According to r2SCAN+rVV10, SrPbAs2 (space group I-42d) has a formation energy per atom of -0.47 eV/atom.